First-principles data

CuBiH4 (R-3m) was studied in PET-MAD-S 1.6 (machine-learned potential), where its cell volume V (hexagonal axes) equals 184.7 Å³, its number of formula units Z equals 3 and its volume per atom equals 10.26 Å³.
Within GGA-PBE, rock-salt VN (Fm-3m) is found to have a unit cell volume (8 atoms) of 69.78 Å³.
Co3Pd3In2Bi2 (Pmm2) was studied in GGA-PBEsol, where its unit cell volume equals 176.9 Å³ and its number of formula units Z equals 1.
trigonal Cd1 S2 Zn1 (P3m1, No. 156) was studied in MACE-MPA-0 (machine-learned potential), where its volume of the unit cell equals 92.53 Å³ and its number of formula units Z equals 1.
Within r²SCAN, cubic Al1 Cu3 (Pm-3n, No. 223) is found to have a volume of the conventional unit cell (Z = 2) of 97.84 Å³ and a volume per atom of 12.23 Å³.
Within DFT-LDA, tetragonal B2 Ce1 Ir2 (I4/mmm, No. 139) is found to have a cell volume V (10 atoms) of 139.2 Å³.
Mg2CdHgSe4 (Cm) was studied in GGA-PBEsol, where its volume of the unit cell (16 atoms) equals 436.7 Å³.
Within vdW-DF3-opt2, tetragonal Ni1 Se4 Y5 (I4/m, No. 87) is found to have a cell volume V (20 atoms) of 465.5 Å³ and a volume per atom of 23.27 Å³.
CaIrMnSi2 (I-4m2) was studied in N12, where its conventional cell volume (10 atoms) equals 156.8 Å³.
Ti5SiSb2 (Cmcm) was studied in r²SCAN, where its unit cell volume equals 565.4 Å³ and its number of atoms in the cell equals 32.
Within GGA-PBE, rhombohedral iron platinum (R-3m, No. 166) is found to have a unit cell volume (hexagonal axes) of 84.51 Å³ and a number of formula units Z of 3.
Within r²SCAN, trigonal Ni3 Pt1 Se6 Tl2 (P-3m1, No. 164) is found to have a unit cell volume (12 atoms) of 269.6 Å³.
cubic Lu1 Tl3 (Pm-3m, No. 221) was studied in PET-OMAD-S (machine-learned potential), where its volume of the conventional unit cell (Z = 1) equals 101.2 Å³.
cubic Al1 As2 Ga1 (F-43m, No. 216) was studied in GGA-PBE, where its unit-cell volume equals 1513 Å³ and its number of formula units Z equals 16.
Within GGA-PBEsol, zinc-blende aluminium antimonide is found to have a unit-cell volume of 234.7 Å³ and a number of formula units Z of 4.
Within r2SCANh, orthorhombic sodium monouranate (Pccn, No. 56) is found to have a unit cell volume (28 atoms) of 412.7 Å³ and a volume per atom of 14.74 Å³.
Within PET-OMAD-S (machine-learned potential), rhombohedral Ge1 Pb3 S3 Se1 (R3m, No. 160) is found to have a conventional cell volume (hexagonal axes) of 588.8 Å³ and a number of formula units Z of 3.
α-cristobalite silicon(IV) oxide (P41212, No. 92) was studied in non-SCC DFTB (tight binding), where its unit cell volume equals 162.2 Å³ and its number of formula units Z equals 4.
Within r²SCAN, triclinic copper sulphate (P-1, No. 2) is found to have a conventional cell volume of 153.1 Å³ and a number of formula units Z of 2.
Within r²SCAN, ZrS (Cmcm) is found to have a conventional cell volume (8 atoms) of 141.8 Å³.
orthorhombic Cl1 I1 In2 (Amm2, No. 38) was studied in DFT-LDA, where its unit cell volume equals 242.0 Å³ and its number of formula units Z equals 2.
Within optB88-vdW, monoclinic As1 P1 Sn1 Zn1 (Cc, No. 9) is found to have a unit cell volume (16 atoms) of 401.9 Å³.
ScAgZn2 (F-43m) was studied in r²SCAN, where its unit cell volume equals 265.1 Å³ and its number of atoms in the cell equals 16.
monoclinic hafnium(IV) sulfide (C2/m, No. 12) was studied in HSE06+D3(BJ), where its cell volume equals 257.8 Å³, its number of atoms in the cell equals 12 and its volume per atom equals 21.48 Å³.